Compound  Symmetry  Method  ΔE(VB1–VB2) [eV]
trigonal AlNa3O8V2  P-3m1  DFT (r2SCAN)  0.07
K2SiS4  C2/m  r2SCAN+rVV10  0.02
tetragonal C33H20  I-4  r2SCAN+rVV10  0.00
CsRbCa2As2  P4mm  r2SCAN+rVV10  0.12